Computed values

Task: estimate the MACE-MPA-0 (machine-learned potential) result for ZrRu2N3 (Immm, No. 71).
Answer: unit cell volume 126.6 Å³, number of formula units Z 2 and volume per atom 10.55 Å³

Q: What does r2SCAN+rVV10 give for Hg4InGa7O16 (C2/m)?
A: The conventional cell volume is 665.8 Å³, the number of formula units Z is 2 and the volume per atom is 11.89 Å³.

Task: estimate the PET-OMat-S (machine-learned potential) result for ScNiGa (Imma, No. 74).
Answer: volume of the unit cell (Z = 4) 184.5 Å³

Q: What does r2SCAN+rVV10 give for PdTeS (P3m1)?
A: The conventional cell volume (Z = 1) is 61.23 Å³.